{"formula": "tetragonal B1 Hf5 N4", "sg": "I4/m", "xc": "r²SCAN", "energy of formation [eV/atom]": -1.72}
{"formula": "BaTe3O7", "sg": "P21/c", "case": "at 300 K", "xc": "r²SCAN", "lattice thermal conductivity within one 100 nm grain (a) [W/(m K)]": 1.0, "lattice thermal conductivity within one 100 nm grain (b) [W/(m K)]": 0.88, "lattice thermal conductivity within one 100 nm grain (c) [W/(m K)]": 1.1}
{"formula": "hexagonal Ca1 Cu1 Sn1", "sg": "P-6m2", "xc": "r²SCAN", "states at the Fermi level [per eV per atom]": 0.26}
{"formula": "monoclinic B3 Ho1 Li6 O9", "sg": "P2_1/c", "case": "substitutional Mg impurity at the Ho site (MgHo)", "xc": "r²SCAN with HSE06 band edges", "remark": "further charges may be stable", "zero phonon line (electron capture at charge 0) [eV]": 4.74, "relaxation energy (electron capture at charge 0) [eV]": 1.59, "mean phonon energy (electron capture at charge 0) [meV]": 88, "lower bound on the Huang Rhys factor (electron capture at charge 0)": 18.1, "classical barrier to nonradiative capture (electron capture at charge 0) [eV]": 1.57, "emission peak if radiative (electron capture at charge 0) [eV]": 3.16}